First-principles data

amorphous boron-carbon-nitrogen-hydrogen (22 at.% B, 8 at.% C, 22 at.% N and 48 at.% H, 2.335 g/cm3) was studied in r2SCAN+rVV10 (remark: a learned potential made the glass), where its E equals 260 GPa, its mean coordination number equals 3.79, its average bond distance equals 1.524 Å, its formation energy equals -0.289 eV per atom and its calculated pressure equals 30 GPa.
Within r2SCAN meta-GGA, TiAgAl₂ (space group P4/mmm) is found to have a cell volume per atom of 15.9 Å³/atom.